When SrNiP (space group P-6m2) is calculated with PBEsol+DMFT, the electronic specific-heat coefficient γ is 4.974 mJ/(mol K²).
We ran PBEsol+DMFT on cobalt digermanide (CoGe2) (space group I4/mcm) and found that its electronic specific-heat coefficient γ is 3.993 mJ/(mol K²).
We ran PBEsol+DMFT on TaRh2(001) (space group Pnma) (4.1 Å slab) and found that its electronic specific-heat coefficient γ is 4.584 mJ/(mol K²).
We ran PBEsol+DMFT on B19 TiAu and found that its electronic specific-heat coefficient γ is 14.790 mJ/(mol K²).
We ran PBEsol+DMFT on CsNbCl3 (space group P63/mmc) and found that its electronic specific-heat coefficient γ is 8.875 mJ/(mol K²).
When MnRu (space group P4/mmm) is calculated with PBEsol+DMFT, the electronic specific-heat coefficient γ is 21.26 mJ/(mol K²).
We ran PBEsol+DMFT on Co4Pd (space group R-3m) and found that its electronic specific-heat coefficient γ is 76.35 mJ/(mol K²).
We ran PBEsol+DMFT on Cr8Co (space group I4/mmm) and found that its electronic specific-heat coefficient γ is 58.554 mJ/(mol K²).
We ran PBEsol+DMFT on TlFeSe2 (space group C2/m) (remark: not the ground state) and found that its electronic specific-heat coefficient γ is 8.532 mJ/(mol K²).
We ran PBEsol+DMFT on Ir4PdNi (space group Amm2) and found that its electronic specific-heat coefficient γ is 21.162 mJ/(mol K²).
We ran PBEsol+DMFT on ErCoC (space group P42/mmc) (uniaxial strain ε = +0.8% along [100]) and found that its electronic specific-heat coefficient γ is 15.402 mJ/(mol K²).
When Ni2AuInSb (space group P3m1) is calculated with PBEsol+DMFT, the electronic specific-heat coefficient γ is 5.690 mJ/(mol K²).
We ran PBEsol+DMFT on Ru2Ag3Cu3 (space group C2/m) and found that its electronic specific-heat coefficient γ is 21.656 mJ/(mol K²).
We ran PBEsol+DMFT on Ir3Ni3GeSi5 (space group Pmm2) and found that its electronic specific-heat coefficient γ is 8.94 mJ/(mol K²).
We ran PBEsol+DMFT on TiMoSi2C4 (space group P3m1) (under 4 GPa pressure) and found that its electronic specific-heat coefficient γ is 3.672 mJ/(mol K²).
We ran PBEsol+DMFT on Co4Rh (space group I4/m) and found that its electronic specific-heat coefficient γ is 66.30 mJ/(mol K²).